First-principles data

According to PBEsol, CrRbF3 [#12] has a unit cell volume (Z = 4) of 354.7 Å³ and a volume per atom of 17.73 Å³.

At the MS0 level, AgNi2Sb [#123] shows a unit cell volume of 57.05 Å³ and a number of formula units Z of 1.

At the MACE-MPA-0 (machine-learned potential) level, Zn6MgSe5Te2 [#160] shows a unit cell volume (hexagonal axes) of 1093 Å³ and a number of formula units Z of 3.

According to r2SCAN+rVV10, PbSnGeBr6 [#149] has a unit cell volume of 295.6 Å³ and a number of formula units Z of 1.

At the MACE-MPA-0 (machine-learned potential) level, LiPt4Sc5 [#123] shows a unit cell volume (10 atoms) of 182.6 Å³.

According to PW91, CuIn [#221] has a unit cell volume (2 atoms) of 35.60 Å³.

At the PET-OMAD-S (machine-learned potential) level, Pd3MoHf4 [#123] shows a unit cell volume of 142.1 Å³ and a number of atoms in the cell of 8.

At the MACE-MPA-0 (machine-learned potential) level, La4PTe2Se [P2/m] shows a unit cell volume of 247.8 Å³, a number of formula units Z of 1 and a volume per atom of 30.97 Å³.

According to PBEsol+D3(BJ), ZnCdSe2 [#160] has a unit cell volume (hexagonal axes) of 298.4 Å³, a number of formula units Z of 3 and a volume per atom of 24.87 Å³.

At the MS2 level, MgCa2NSb [#123] shows a unit cell volume (Z = 1) of 103.5 Å³ and a volume per atom of 20.70 Å³.

According to PBEsol, AgSb2 [P21/c] has a unit cell volume of 344.7 Å³ and a number of formula units Z of 4.

According to MS0, Y2Se2Te [#71] has a unit cell volume (10 atoms) of 326.2 Å³.